{"formula": "LaCoNi", "sg": "P-6m2, hexagonal", "xc": "r2SCAN + spin-orbit coupling", "μ_orb of Co (spins ∥ [120]) [μB]": 0.080, "μ_orb of Ni (spins ∥ [120]) [μB]": 0.014, "m_orb(Co) for M ∥ a [μB]": 0.071, "m_orb(Ni) for M ∥ a [μB]": 0.013}
{"formula": "CrBr2Cl", "sg": "C2/m, monoclinic", "xc": "r2SCAN + spin-orbit coupling", "Br orbital moment for magnetization along the b axis [μB]": 0.004}
{"formula": "MnRhPdZn", "sg": "F-43m, cubic", "xc": "r2SCAN + spin-orbit coupling", "μ_orb of Rh (spins ∥ [1 −1 1]) [μB]": -0.019, "μ_orb of Pd (spins ∥ [1 −1 1]) [μB]": 0.001, "μ_orb of Rh (spins ∥ [110]) [μB]": -0.004, "μ_orb of Pd (spins ∥ [110]) [μB]": 0.004}
{"formula": "SrMg2MnN4", "sg": "Pmn21", "xc": "r2SCAN + spin-orbit coupling", "Mn orbital moment for magnetization along the b axis [μB]": -0.010}
{"formula": "TiCrP", "sg": "P-62m", "xc": "r2SCAN + spin-orbit coupling", "Ti orbital magnetic moment (spin quantization axis along c) [μB]": -0.003, "m_orb(Ti) for M ∥ a [μB]": -0.003}
{"formula": "C15b Laves phase CaMgNi4", "xc": "r2SCAN + spin-orbit coupling", "m_orb(Ni) for M ∥ a [μB]": 0.032}
{"formula": "K3CrF6", "sg": "Fm-3m, cubic", "xc": "r2SCAN + spin-orbit coupling", "m_orb(Cr) for M ∥ a [μB]": -0.025}
{"formula": "CrNi14Pt", "sg": "P4/mmm, tetragonal", "xc": "r2SCAN + spin-orbit coupling", "Pt orbital magnetic moment (spin quantization axis along c) [μB]": 0.084, "m_orb(Pt) for M ∥ a [μB]": 0.104}